PBEsol predicts that Si: the Si(001) surface with 1 Ge, 4 O and 1 H added, and 1 Si removed, structure 5a549b has an energy from the start of -4.77 eV.